Computed values

Fe7O20P4 (#2) | r2SCAN+U | mean Bader charge (Fe) 1.93 e | mean Bader charge (P) 3.91 e | mean Bader charge (O) -1.46 e
Ga2PtTi (#123) | r2SCAN meta-GGA | mean Bader charge (Ti) 1.38 e | mean Bader charge (Pt) -1.44 e | mean Bader charge (Ga) 0.03 e
rocksalt magnesium monosulfide (#225) | r2SCAN meta-GGA | mean Bader charge (Mg) 1.71 e | mean Bader charge (S) -1.71 e
Ga4ZnAg (#13) | r2SCAN meta-GGA | mean Bader charge (Ag) -0.20 e | mean Bader charge (Zn) 0.07 e | mean Bader charge (Ga) 0.03 e
MnNiSbO6 (#163) | r2SCAN+U | mean Bader charge (Ni) 1.47 e | mean Bader charge (Mn) 2.02 e | mean Bader charge (Sb) 3.06 e | mean Bader charge (O) -1.09 e
C14H17NO3 (#9) | r2SCAN+rVV10 | mean Bader charge (C) 0.22 e | mean Bader charge (H) 0.11 e | mean Bader charge (O) -1.23 e | mean Bader charge (N) -1.32 e
YLa3 (#139) | r2SCAN meta-GGA | mean Bader charge (La) -0.05 e | mean Bader charge (Y) 0.16 e
MgZrS3O12 (#161) | r2SCAN meta-GGA | mean Bader charge (Mg) 1.81 e | mean Bader charge (Zr) 2.82 e | mean Bader charge (S) 4.16 e | mean Bader charge (O) -1.43 e
C6H5N5 (#9) | r2SCAN+rVV10 | mean Bader charge (C) 0.34 e | mean Bader charge (H) 0.22 e | mean Bader charge (N) -0.63 e
C2H6O6Zn (#14) | r2SCAN+rVV10 | mean Bader charge (Zn) 1.45 e | mean Bader charge (H) 0.46 e | mean Bader charge (C) 1.69 e | mean Bader charge (O) -1.27 e
glaserite-type V2HoK3O8 | r2SCAN meta-GGA | mean Bader charge (K) 0.87 e | mean Bader charge (Ho) 2.24 e | mean Bader charge (V) 2.24 e | mean Bader charge (O) -1.17 e
IrSi2 (#64) | r2SCAN meta-GGA | mean Bader charge (Ir) -1.98 e | mean Bader charge (Si) 0.99 e
Zr2V3Ge4 (Pnma) | r2SCAN meta-GGA | mean Bader charge (Zr) 1.42 e | mean Bader charge (V) 0.84 e | mean Bader charge (Ge) -1.34 e
La12Co5Rh (C2/m) | r2SCAN+rVV10 | mean Bader charge (La) 0.78 e | mean Bader charge (Co) -1.53 e | mean Bader charge (Rh) -1.73 e
Mo2Te3Se (#6) | r2SCAN+rVV10 | mean Bader charge (Mo) 0.75 e | mean Bader charge (Te) -0.31 e | mean Bader charge (Se) -0.59 e
alpha′-aluminum trihydride | r2SCAN meta-GGA | mean Bader charge (Al) 2.37 e | mean Bader charge (H) -0.79 e
CuGd2CsSe3S (#63) | r2SCAN+rVV10 | mean Bader charge (Cs) 0.77 e | mean Bader charge (Gd) 1.86 e | mean Bader charge (Cu) 0.40 e | mean Bader charge (Se) -1.24 e | mean Bader charge (S) -1.18 e
SnZn2Ag8 (#10) | r2SCAN meta-GGA | mean Bader charge (Ag) -0.10 e | mean Bader charge (Zn) 0.27 e | mean Bader charge (Sn) 0.26 e
Ru(CO)3(BF4)2·3H2O (#148) | r2SCAN+rVV10 | mean Bader charge (Ru) 1.32 e | mean Bader charge (H) 0.66 e | mean Bader charge (B) 2.52 e | mean Bader charge (C) 1.14 e | mean Bader charge (O) -1.15 e | mean Bader charge (F) -0.86 e
AlGa3Mg4Sr2 (#115) | r2SCAN meta-GGA | mean Bader charge (Sr) 1.33 e | mean Bader charge (Mg) 1.33 e | mean Bader charge (Ga) -2.23 e | mean Bader charge (Al) -1.27 e
Tc2ScO8Cl (#164) | r2SCAN meta-GGA | mean Bader charge (Sc) 2.22 e | mean Bader charge (Tc) 2.65 e | mean Bader charge (O) -0.86 e | mean Bader charge (Cl) -0.63 e
Au6ZrHf (#12) | r2SCAN meta-GGA | mean Bader charge (Hf) 1.95 e | mean Bader charge (Zr) 1.87 e | mean Bader charge (Au) -0.64 e
Nb2CBi2 (#166) | r2SCAN+rVV10 | mean Bader charge (Nb) 1.29 e | mean Bader charge (C) -1.90 e | mean Bader charge (Bi) -0.33 e
VNbSrO6 (#143) | r2SCAN meta-GGA | mean Bader charge (Sr) 1.71 e | mean Bader charge (Nb) 2.80 e | mean Bader charge (V) 2.34 e | mean Bader charge (O) -1.14 e
CdCaCsI5 (#15) | r2SCAN+rVV10 | mean Bader charge (Cs) 0.83 e | mean Bader charge (Ca) 1.53 e | mean Bader charge (Cd) 0.84 e | mean Bader charge (I) -0.64 e
Fr4Br3Cl (#221) | r2SCAN+rVV10 | mean Bader charge (Fr) 0.85 e | mean Bader charge (Br) -0.84 e | mean Bader charge (Cl) -0.87 e
RuZr2Ge2 (#12) | r2SCAN meta-GGA | mean Bader charge (Zr) 1.46 e | mean Bader charge (Ru) -0.98 e | mean Bader charge (Ge) -0.97 e
NiHg2CuF8 (#2) | r2SCAN+U | mean Bader charge (Cu) 1.42 e | mean Bader charge (Hg) 1.37 e | mean Bader charge (Ni) 1.51 e | mean Bader charge (F) -0.71 e
Pd2IrLa8 (#12) | r2SCAN meta-GGA | mean Bader charge (La) 0.71 e | mean Bader charge (Ir) -2.03 e | mean Bader charge (Pd) -1.83 e
Sc4Pt3Al16 (P4/mmm) | r2SCAN meta-GGA | mean Bader charge (Sc) 1.37 e | mean Bader charge (Pt) -4.34 e | mean Bader charge (Al) 0.47 e
CuBaCsBr4 (#11) | r2SCAN+rVV10 | mean Bader charge (Cs) 0.86 e | mean Bader charge (Ba) 1.55 e | mean Bader charge (Cu) 0.47 e | mean Bader charge (Br) -0.72 e
Rh2HgS4 (#227) | r2SCAN meta-GGA | mean Bader charge (Hg) 0.56 e | mean Bader charge (Rh) 0.64 e | mean Bader charge (S) -0.46 e